Computed values

hexagonal Ca7Mg6Si14 in P6/mmm by DFT-r2SCAN → unit cell volume 605.6 Å³, number of formula units Z 1